When KPuO2(CO3) (P63/mmc) is calculated with r²SCAN+U, the net magnetic moment is 0.00 μB/atom. When Nd2Cu4PdO8 (P4/mmm) is calculated with r²SCAN (remark: 4f moments left out), the net magnetic moment is 0.00 μB/atom. When Mn5Si2B (I4/mcm) is calculated with r²SCAN (remark: the magnetic order is undecided), the net magnetic moment is 1.05 μB/atom. We ran r²SCAN+U on Mg3Fe2O7 (Cmc21) and found that its net magnetic moment is 0.00 μB/atom.